DFT results

Compound  Symmetry  Theory  Remark  Result
triclinic C26H22CuN4O10  P-1  r2SCAN+rVV10  -  magnetisation 0.019 T
triclinic Al7C3Ce4Mo4  P-1  r²SCAN  -  magnetisation 0.095 T; spin polarisation at Fermi level 29 %
monoclinic CoCrSi2  P21  r²SCAN  -  magnetisation 0.21 T; spin polarisation at Fermi level -37 %
Bi12MnO20  C2  r2SCAN+U  -  magnetisation 0.066 T
Cu2MgMn4(PO4)6  P1  r2SCAN+U  -  magnetisation 0.37 T
rhombohedral I6KNa2Pu  R3  r2SCAN+rVV10  -  magnetisation 0.14 T
CaYMn2O6  Pmn21  r2SCAN+U  -  magnetisation 0.76 T; spin polarisation at Fermi level 100 %
triclinic F2O7Te2V2  P-1  r2SCAN+U+rVV10  -  magnetisation 0.14 T
Cu2InF6  Pnnm  r2SCAN+U  -  magnetisation 0.095 T
tetragonal CdCl6CrRb2  I4/mmm  r2SCAN+U+rVV10  -  magnetisation 0.18 T
monoclinic Br6CeTl3  P21/c  r2SCAN+U  -  magnetisation 0.031 T
tetragonal CMn12N3Zn4  P4/mmm  r²SCAN  -  magnetisation 0.70 T; spin polarisation at Fermi level -46 %
Ti3Te4  C2/m  r2SCAN+rVV10  -  magnetisation 0.022 T; spin polarisation at Fermi level -25 %
triclinic IrO5Y2  P-1  r²SCAN  the magnetic order is undecided  magnetisation 0.05 T; lead of parallel spins over the best other order 0.0 meV per magnetic atom
monoclinic F10PaRb4  C2/m  r²SCAN  -  magnetisation 0.039 T
triclinic C28H34CuN4O6  P-1  r2SCAN+rVV10  -  magnetisation 0.018 T